DFT results

In the lab, TiS (P63/mmc) shows a density of 4.57 g/cm³ (x-ray). We ran DFT (r2SCAN) on titanium monosulphide (TiS) (space group #62) and found that its hull distance is 59 meV/atom, its atomisation energy per atom is 5.41 eV/atom, its N(EF) is 0.44 per eV per atom, its γ_bare is 2.06 mJ/(mol K²) and its mass density is 4.37 g/cm^3.